Calculated properties

tetragonal Cu2Co2PtNi (P4/mmm, no. 123) by HSE06 (remark: doubtful) → lowest optical phonon at the zone centre (negative if imaginary) -148.6 cm⁻¹
rhombohedral GeSbTe3 (R3m, no. 160), uniaxial [1-100] strain of -2.4%, laterally clamped by rVV10 → lowest optical phonon at the zone centre (negative if imaginary) 39.80 cm⁻¹
rhombohedral ScCa2BiO6 (R3, no. 146) by PBEsol → lowest optical phonon at the zone centre (negative if imaginary) 169.5 cm⁻¹, mean electronic relative permittivity 4.938, long-wavelength refractive index (mean over directions) 2.222, birefringence (extraordinary less ordinary index) -0.029
chalcopyrite CuInSe2 by r²SCAN → lowest optical phonon at the zone centre (negative if imaginary) 57.93 cm⁻¹, mean lattice thermal conductivity at 300 K 7.424 W/(m K), lattice thermal conductivity across the c axis at 300 K 7.467 W/(m K), mean lattice thermal conductivity at 300 K with a single isotope of each element 7.464 W/(m K) [experimental value: thermal conductivity = 3.7 W/(m K) (298 K), thermal conductivity = 3.7 W/(m K) (chalcopyrite, 300 K)]
trigonal CaNi2InZn2 (P-3m1, no. 164) by LDA → lowest optical phonon at the zone centre (negative if imaginary) 101.3 cm⁻¹
tetragonal CaAg5In (I-4m2, no. 119) by PET-OMAD-S (machine-learned potential) → lowest optical phonon at the zone centre (negative if imaginary) 58.40 cm⁻¹
rhombohedral Sr2RuGa (R3m, no. 160), under 4.5 GPa by HSE06 → lowest optical phonon at the zone centre (negative if imaginary) 82.35 cm⁻¹
tetragonal ordered CsBaAs0.5Sb0.5 (P4mm, no. 99) by PET-OMAD-S (machine-learned potential) → lowest optical phonon at the zone centre (negative if imaginary) 13.10 cm⁻¹
InGaPAs (Pmc21) by PBEsol → lowest optical phonon at the zone centre (negative if imaginary) 49.74 cm⁻¹, mean lattice thermal conductivity at 300 K 22.33 W/(m K), mean lattice thermal conductivity at 300 K with a single isotope of each element 22.50 W/(m K)
Mo7Al (Fm-3m) by EAM (force field) → lowest optical phonon at the zone centre (negative if imaginary) 89.71 cm⁻¹
orthorhombic Li2SiSSe2 (Cmc2_1, no. 36) by HSE06 → lowest optical phonon at the zone centre (negative if imaginary) 62.44 cm⁻¹
Ti2AgB2 (Cmmm) by SevenNet-0 (machine-learned potential) → lowest optical phonon at the zone centre (negative if imaginary) 115.3 cm⁻¹
orthorhombic W2IrNi (Pmm2, no. 25) by HSE06 (remark: doubtful: differences from other cells or methods may come from unequal k-meshes, smearings or other settings) → lowest optical phonon at the zone centre (negative if imaginary) 83.40 cm⁻¹
orthorhombic K2TlCl3 (Immm, no. 71) by PBEsol → lowest optical phonon at the zone centre (negative if imaginary) 46.40 cm⁻¹, mean electronic relative permittivity 3.047, long-wavelength refractive index (mean over directions) 1.746
rhombohedral ordered In0.2Ga0.8P0.4Sb0.6 (R3m, no. 160), under 1 GPa by r²SCAN → lowest optical phonon at the zone centre (negative if imaginary) 34.88 cm⁻¹
Cs2BaH4 (I4/mmm) by WC → lowest optical phonon at the zone centre (negative if imaginary) -204.9 cm⁻¹
CaY2Pt3 (P4/mmm) by PBEsol → lowest optical phonon at the zone centre (negative if imaginary) 50.82 cm⁻¹, resistivity from phonons at 300 K (in the basal plane) 8.290 μΩ cm, resistivity from phonons at 300 K (along c) 8.703 μΩ cm, electron-phonon coupling constant λ 0.245, electrons' mean free path at 300 K 13.37 nm
monoclinic BaPbCdO2Br2 (Cm, no. 8) by SevenNet-l3i5 (machine-learned potential) → lowest optical phonon at the zone centre (negative if imaginary) 47.56 cm⁻¹
cubic V7Ge (Pm-3, no. 200) by PET-OMat-S (machine-learned potential) → lowest optical phonon at the zone centre (negative if imaginary) 144.2 cm⁻¹
TiPdSi (P63mc) by HSE06 → lowest optical phonon at the zone centre (negative if imaginary) 115.8 cm⁻¹
orthorhombic ordered In0.5Ga0.5As0.25Sb0.75 (Pmm2, no. 25), +1% equibiaxial strain in (100) by SevenNet-0 (machine-learned potential) → lowest optical phonon at the zone centre (negative if imaginary) 39.84 cm⁻¹
BaAu3B2 (P6/mmm) by PBEsol → lowest optical phonon at the zone centre (negative if imaginary) 38.22 cm⁻¹
Pd6Au2Mg3Cd (I4mm), on the lattice of Pd6Au2Zn3Cd by PBEsol → lowest optical phonon at the zone centre (negative if imaginary) 83.43 cm⁻¹
monoclinic HfW2TaC4 (C2/m, no. 12) by MACE-MPA-0 (machine-learned potential) → lowest optical phonon at the zone centre (negative if imaginary) 30.85 cm⁻¹
monoclinic ScHfZr3 (Cm, no. 8), +2.4% biaxial (001) strain at constant perpendicular cell length by PBEsol → lowest optical phonon at the zone centre (negative if imaginary) 85.34 cm⁻¹
monoclinic ordered CuAlSe0.5S0.5Te (C2, no. 5), uniaxial strain ε = +3% along [010] by r²SCAN → lowest optical phonon at the zone centre (negative if imaginary) 59.15 cm⁻¹
monoclinic Ni3Sn4 (C2/m, no. 12), under 20 GPa by HSE06 → lowest optical phonon at the zone centre (negative if imaginary) 116.2 cm⁻¹
Mg3Cu2In (P4/mmm) by r²SCAN → lowest optical phonon at the zone centre (negative if imaginary) 63.29 cm⁻¹
orthorhombic Ba2MnO3 (Immm, no. 71) by HSEsol → lowest optical phonon at the zone centre (negative if imaginary) 97.19 cm⁻¹
rhombohedral CsIO3 (R3m, no. 160) by r²SCAN → lowest optical phonon at the zone centre (negative if imaginary) 80.72 cm⁻¹, mean lattice thermal conductivity at 300 K 1.127 W/(m K), lattice thermal conductivity across the c axis at 300 K 1.175 W/(m K), lattice thermal conductivity along the c axis at 300 K 1.033 W/(m K), mean lattice thermal conductivity at 300 K with a single isotope of each element 1.130 W/(m K)
monoclinic Mg3Sn2Te5 (C2/m, no. 12) by r²SCAN → lowest optical phonon at the zone centre (negative if imaginary) 49.78 cm⁻¹
tetragonal TlInCd2F4Cl2 (I4mm, no. 107), under 4 GPa by PBEsol → lowest optical phonon at the zone centre (negative if imaginary) 19.74 cm⁻¹, mean electronic relative permittivity 3.995, long-wavelength refractive index (mean over directions) 1.999